{"compound": "orthorhombic MnPd5", "space_group": "Amm2, #38", "system": "neutral vacancy on the Pd sublattice (site 1 of 3), 36-atom supercell, Pd-rich conditions", "method": "SevenNet-0 (machine-learned potential)", "defect formation enthalpy ΔHf [eV]": 0.97}
{"compound": "rhombohedral MgCd2Zn4Te7", "space_group": "R3m, #160", "system": "1 GPa", "method": "DFT (PBEsol)", "cell volume per atom [Å3/atom]": 29.8}
{"compound": "orthorhombic NaCaAsO4", "space_group": "Pnma, #62", "system": "(100) surface plane, Ca-terminated, with 2 O beneath", "method": "r2SCAN meta-GGA", "surface energy per unit area [J/m^2]": 1.08}
{"compound": "orthorhombic Sr2Cu3Ga5", "space_group": "Ibam, #72", "method": "r2SCAN meta-GGA", "Im ε_inter at ħω = 3 eV": 6.5, "Im ε_inter at ħω = 5 eV": 5.9}
{"compound": "Nb2TiN3", "space_group": "Immm", "system": "-1.5% biaxial strain in the (100) plane", "method": "r²SCAN+D3(BJ)", "cell volume per atom [Å3/atom]": 10.0}
{"compound": "orthorhombic CaThBr6", "space_group": "Pmma, #51", "method": "r²SCAN+rVV10", "C11 [GPa]": 71.0, "C12 [GPa]": 26.8, "C13 [GPa]": 11.5, "C22 [GPa]": 61.3, "C23 [GPa]": 22.9, "C33 [GPa]": 24.5}
{"compound": "monoclinic Sr11PdTa8O32", "space_group": "P2, #3", "method": "HSE06 hybrid DFT", "E_form [eV per atom]": -2.94}
{"compound": "orthorhombic La3RuGa2", "space_group": "Pnma, #62", "method": "r2SCAN meta-GGA", "5d-projected local density of states at the Fermi level per eV per lanthanum atom": 0.89, "4f-projected local density of states at the Fermi level per eV per lanthanum atom": 0.12, "4d-projected local density of states at the Fermi level per eV per ruthenium atom": 0.75, "4s-projected local density of states at the Fermi level per eV per gallium atom": 0.029, "4p-projected local density of states at the Fermi level per eV per gallium atom": 0.87}